## Zr$_{2}$Nb$_{4}$C$_{3}$Sb$_{3}$ [C2/c]
r²SCAN results
mean Bader basin volume (Zr): 13.1 Å³
mean Bader basin volume (Nb): 13.9 Å³
mean Bader basin volume (C): 13.1 Å³
mean Bader basin volume (Sb): 26.2 Å³

## Ca$_{3}$Y$_{3}$MgSe$_{8}$ [R$\bar{3}$m]
r²SCAN+rVV10 results
mean Bader basin volume (Ca): 13.7 Å³
mean Bader basin volume (Y): 15.4 Å³
mean Bader basin volume (Mg): 6.2 Å³
mean Bader basin volume (Se): 36.5 Å³